Calculated properties

Within DFT (r2SCAN), Ni7GeSi2 (I4/mmm, no. 139) is found to have a n(Si 3p) per atom summed over filled states of 3.2 and an occupied Si 3p band centre relative to EF of -4.53 eV.